Calculated properties

When Ta5MoN6 (P-6m2) is calculated with DFT (PBEsol), the conventional cell volume is 126.5 Å³ and the number of atoms in the cell is 12.
We ran r2SCAN meta-GGA on Co3PdPt12 (P4/mmm) and found that its conventional cell volume (Z = 1) is 234.6 Å³.
We ran DFT (PBE) on GeHfO4 (Cmmm) and found that its conventional cell volume (Z = 2) is 134.5 Å³.
We ran PET-OMAD-S (machine-learned potential) on LaRu2Cu2C (P4/mmm) and found that its conventional cell volume is 89.42 Å³ and its number of formula units Z is 1.
When Ag2SeF6 (P42/mnm) is calculated with HSE06 hybrid DFT, the conventional cell volume is 300.2 Å³ and the number of formula units Z is 2.
When Li2BiFe3O8 (R-3m) is calculated with r2SCAN+U, the conventional cell volume (hexagonal axes, Z = 3) is 479.6 Å³.
We ran HSE06 hybrid DFT on Cd2InSn (P21/m) and found that its conventional cell volume is 201.7 Å³ and its number of formula units Z is 2.
When BaSnS2 (P21/c) is calculated with revPBE, the conventional cell volume (16 atoms) is 514.6 Å³ and the volume per atom is 32.16 Å³.
When InGaAlAs3 (P3m1) is calculated with DFT (PBE), the conventional cell volume (6 atoms) is 153.6 Å³.
We ran DFT (PBEsol) on B2 CdO and found that its conventional cell volume is 24.16 Å³ and its number of atoms in the cell is 2.
When ordered InAs0.625Sb0.375 (Pm) is calculated with PET-OMat-S (machine-learned potential), the conventional cell volume (16 atoms) is 515.3 Å³.
We ran PBE0 on NiGa7Si8O28 (P1) and found that its conventional cell volume is 485.8 Å³ and its number of atoms in the cell is 44.
We ran DFT (PBE) on MgAu2Ga (P63/mmc) and found that its conventional cell volume is 149.9 Å³ and its number of atoms in the cell is 8.
We ran DFT (PBEsol) on Cd5HgSTe5 (Pmm2) and found that its conventional cell volume (Z = 1) is 390.4 Å³.
We ran MACE-MPA-0 (machine-learned potential) on ScZrCuZn (P4mm) and found that its conventional cell volume (Z = 1) is 71.60 Å³ and its volume per atom is 17.90 Å³.
When KNi3Te3 (Immm) is calculated with r2SCAN+rVV10, the conventional cell volume is 687.1 Å³ and the number of atoms in the cell is 28.